Hf$_{4}$Ni$_{7}$Ge$_{6}$ in Im$\bar{3}$m, cubic
functional: PBE
unit cell volume (34 atoms): 495.4 Å³
volume per atom: 14.57 Å³

V$_{2}$ZnSn$_{2}$ in P3m1, trigonal
functional: r2SCAN
unit cell volume: 1451 Å³
number of formula units Z: 15
volume per atom: 19.35 Å³

CaMgAg$_{2}$Au$_{3}$ in C2, monoclinic
functional: MACE-MPA-0 (machine-learned potential)
unit cell volume (Z = 2): 282.4 Å³

Na3LuBr6 in R3
functional: r²SCAN+SOC
unit cell volume (hexagonal axes): 907.3 Å³
number of atoms in the cell: 30

In$_{2}$Ga$_{2}$NSb$_{3}$ in P3m1, trigonal
functional: SCAN+rVV10
unit cell volume (Z = 1): 210.4 Å³

CsKNa$_{2}$Mg$_{4}$P$_{4}$ in I4mm, tetragonal
functional: HSE06
unit cell volume: 613.5 Å³
number of atoms in the cell: 24

Na2Br3 in R-3c
functional: PBE
unit cell volume (hexagonal axes, 30 atoms): 934.8 Å³
volume per atom: 31.16 Å³

RbSnAs in P3m1, trigonal
functional: PET-OMat-S+D3(BJ) (machine-learned potential)
unit cell volume: 99.77 Å³
number of atoms in the cell: 3

Fe$_{4}$Zn$_{3}$GaAl$_{4}$ in Imm2, orthorhombic
functional: PBEsol
unit cell volume (Z = 2): 298.4 Å³

K$_{3}$Rb$_{2}$AuO$_{2}$Te in P$\bar{4}$m2, tetragonal
functional: PBEsol
unit cell volume: 277.2 Å³
number of formula units Z: 1
volume per atom: 30.80 Å³

Zn$_{5}$S$_{4}$Te in I$\bar{4}$m2, tetragonal
functional: PET-OMat-S+D3(BJ) (machine-learned potential)
unit cell volume: 421.1 Å³
number of formula units Z: 2

TaTiRu10 in Imm2
functional: HSE06
unit cell volume (24 atoms): 330.9 Å³

Ba$_{4}$Cd$_{4}$SiGe$_{3}$ in I4mm, tetragonal
functional: PBEsol
unit cell volume: 664.3 Å³
number of atoms in the cell: 24

LuCrOSe2 in C2/m
functional: r2SCAN
unit cell volume: 343.4 Å³
number of formula units Z: 4

La$_{3}$Nb$_{8}$O$_{24}$ in Pmm2, orthorhombic
functional: r2SCAN
unit cell volume (35 atoms): 489.7 Å³

BaMgO2 in R-3m
functional: r2SCAN
unit cell volume (hexagonal axes, Z = 3): 176.8 Å³

LaAc$_{3}$Fe$_{4}$O$_{12}$ in Pm, monoclinic
functional: PBE+U
unit cell volume (20 atoms): 258.4 Å³
volume per atom: 12.92 Å³

Ni$_{7}$RhPt$_{2}$ in P$\bar{1}$, triclinic
functional: r2SCAN
unit cell volume: 120.9 Å³
number of atoms in the cell: 10

Mg$_{3}$CdZn$_{4}$O$_{8}$ in Pm, monoclinic
functional: PBE
unit cell volume: 204.3 Å³
number of formula units Z: 1
volume per atom: 12.77 Å³

Mg6Zn2Sn in Immm
functional: r2SCAN
unit cell volume (Z = 4): 754.2 Å³
volume per atom: 20.95 Å³

GaAl$_{2}$P$_{3}$ in P3m1, trigonal
functional: r2SCAN
unit cell volume: 122.4 Å³
number of atoms in the cell: 6

Pb$_{3}$Sn$_{2}$S$_{2}$Se$_{3}$ in R3m, rhombohedral
functional: HISS+SOC
remark: doubtful: the cells may differ in a second way, such as a distortion that only some of them made, so their differences needn't come from the stated change
unit cell volume (hexagonal axes, 30 atoms): 827.9 Å³
volume per atom: 27.60 Å³

CaIrGa3 in I4mm
functional: r2SCAN
unit cell volume: 192.5 Å³
number of formula units Z: 2

Ti3Cu in Immm
functional: r2SCAN
unit cell volume: 124.7 Å³
number of atoms in the cell: 8